Calculated properties

| formula | space group | method | remark | result | experiment |
|---|---|---|---|---|---|
| ScMgGa2 intermetallic | P4/mmm | r2SCAN, harmonic | - | ratio of the lowest phonon gap's upper edge to its lower (1 if there is no gap) by r2SCAN 1; zero-point energy by r2SCAN 29.7 meV per atom; vibrational entropy at 298 K by r2SCAN 140.0 J/(mol K); harmonic heat capacity per volume at 298 K by r2SCAN 2.126 MJ/(m³·K) | - |
| Ni2Be intermetallic | I4/mmm | r2SCAN, harmonic | - | ratio of the lowest phonon gap's upper edge to its lower (1 if there is no gap) by r2SCAN 1.73; zero-point energy by r2SCAN 56.5 meV per atom; vibrational entropy at 298 K by r2SCAN 63.0 J/(mol K); harmonic heat capacity per volume at 298 K by r2SCAN 3.68 MJ/(m³·K) | - |
| ScCo3SiC | P6/mmm | r2SCAN, harmonic | - | ratio of the lowest phonon gap's upper edge to its lower (1 if there is no gap) by r2SCAN 1.05; zero-point energy by r2SCAN 56.4 meV per atom; vibrational entropy at 298 K by r2SCAN 126.6 J/(mol K) | - |
| Hf2AlB6 | P6/mmm | r2SCAN, harmonic | - | ratio of the lowest phonon gap's upper edge to its lower (1 if there is no gap) by r2SCAN 1.13; zero-point energy by r2SCAN 90.5 meV per atom; vibrational entropy at 298 K by r2SCAN 122.4 J/(mol K) | - |
| magnesium tetraboride (MgB4) | Pnma | r2SCAN, harmonic | - | ratio of the lowest phonon gap's upper edge to its lower (1 if there is no gap) by r2SCAN 1.07; zero-point energy by r2SCAN 110.3 meV per atom; vibrational entropy at 298 K by r2SCAN 49.5 J/(mol K) | standard entropy 51.923 J/(mol K) (powder, 298.15 K, low-temperature calorimetry) |
| LiTaAl2 intermetallic | P4/mmm | r2SCAN, harmonic | - | ratio of the lowest phonon gap's upper edge to its lower (1 if there is no gap) by r2SCAN 1.3; zero-point energy by r2SCAN 49.5 meV per atom; vibrational entropy at 298 K by r2SCAN 98.0 J/(mol K) | - |
| Rb2InGe4As7 | Cm | r2SCAN, harmonic | - | ratio of the lowest phonon gap's upper edge to its lower (1 if there is no gap) by r2SCAN 1.04; zero-point energy by r2SCAN 27.1 meV per atom; vibrational entropy at 298 K by r2SCAN 546 J/(mol K) | - |
| Ti5B4C3 | P-3m1 | r2SCAN, harmonic | - | ratio of the lowest phonon gap's upper edge to its lower (1 if there is no gap) by r2SCAN 1; zero-point energy by r2SCAN 93.4 meV per atom; vibrational entropy at 298 K by r2SCAN 128 J/(mol K) | - |
| beta-tellurium trioxide (TeO3) | - | r2SCAN+rVV10, harmonic | - | ratio of the lowest phonon gap's upper edge to its lower (1 if there is no gap) by r2SCAN 1.24; zero-point energy by r2SCAN 78.9 meV per atom; vibrational entropy at 298 K by r2SCAN 61.6 J/(mol K) | standard entropy 63.48 J/(mol K) (298 K) |
| Au3GaAl8 | Pm-3m | r2SCAN, harmonic | - | ratio of the lowest phonon gap's upper edge to its lower (1 if there is no gap) by r2SCAN 1.32; zero-point energy by r2SCAN 39.1 meV per atom; vibrational entropy at 298 K by r2SCAN 344 J/(mol K) | - |
| scandium tantalum germanide ScTaGe | P4/nmm | r2SCAN, harmonic | - | ratio of the lowest phonon gap's upper edge to its lower (1 if there is no gap) by r2SCAN 1; zero-point energy by r2SCAN 32.3 meV per atom; vibrational entropy at 298 K by r2SCAN 94.8 J/(mol K) | - |
| SnPO3Cl3 | P-1 | r2SCAN+rVV10, harmonic | relaxed again to a c axis 7% shorter than its try's | ratio of the lowest phonon gap's upper edge to its lower (1 if there is no gap) by r2SCAN 1.04; zero-point energy by r2SCAN 67.3 meV per atom; vibrational entropy at 298 K by r2SCAN 196.8 J/(mol K) | - |